Mn2FeIrP2 (Pmc21) / r2SCAN meta-GGA / highest spin moment in any atom-centred sphere: 3.71 μB / altermagnetic stabilisation energy, min E_other − min EAM: -56 meV per magnetic atom